DyCu5Ga7 (Imm2) by r2SCAN → density 8.42 g/cm³, energy above competing phases 20 meV/atom, states at Fermi level 0.23 per eV per atom
In3AgNiRh (Amm2, #38) by r2SCAN → density 9.941 g/cm³, mean distance to the nearest neighbour 2.744 Å, lattice constant a 3.226 Å, lattice constant b 4.589 Å, lattice constant c 13.85 Å, mean distance from the In site to its first shell of neighbours 2.978 Å
glassy SiTiOx (Si:Ti = 90:10) by a learned potential → density 2.229 g/cm³, number density 64.882 atoms/nm³, mean coordination of the cations 4.015
VEu2O4 (C2/m, #12) by r²SCAN+U → density 7.70 g/cm³
diplatinum silicide (P-62m, #189) by r2SCAN → density 15.89 g/cm³, mean distance to the nearest neighbour 2.410 Å, lattice constant a 6.472 Å, lattice constant c 3.614 Å, mean distance from the Pt site to its first shell of neighbours 2.683 Å; vs lab value: density = 16.271 g/cm³ (β, Fe2P type, X-ray density), a = 6.54, c = 3.606 Å (β, Fe2P type)
InKTe2 (I-42d, #122) by r²SCAN+rVV10 → density 4.35 g/cm³, energy above competing phases 75 meV/atom, cohesive energy 2.94 eV/atom
amorphous Zn40Sn23Al21In16 oxide by r²SCAN+rVV10 (remark: a learned potential made the glass) → density 5.69 g/cm³
In4ZnAu3Ba2 (P-4m2, #115) by r2SCAN → density 8.82 g/cm³
Ta3Co3C (Fd-3m) by r2SCAN → density 13.41 g/cm³, energy above competing phases 57 meV/atom, cohesive energy 6.82 eV/atom, states at Fermi level 0.95 per eV per atom
MoVNb4 (P-3m1, #164) by r2SCAN → density 8.49 g/cm³
rutile tantalum(IV) oxide (P4_2/mnm, #136) by r2SCAN → density 10.06 g/cm³, energy above competing phases 84 meV/atom, cohesive energy 7.35 eV/atom, states at Fermi level 0.37 per eV per atom; vs lab value: density = 10 g/cm³ (tetragonal, 298 K)
molybdenum triboride (R-3m, #166) by r2SCAN → density 5.83 g/cm³, energy above competing phases 2 meV/atom, cohesive energy 6.39 eV/atom, states at Fermi level 0.11 per eV per atom